Task: estimate the the study of a defect in DD-RSH-CAM (with r2SCAN+rVV10's lattice and size correction) result for an interstitial H atom in InAsSe (Pnma, orthorhombic).
Answer: distance of the deepest charge transition level from the closer band edge, calculated with DD-RSH-CAM 0.24 eV, EC − ED of interstitial hydrogen (DD-RSH-CAM) 0.24 eV and H⁺ interstitial formation energy for EF at the top of the valence band (DD-RSH-CAM, chemical potential set by H2 gas) 0.53 eV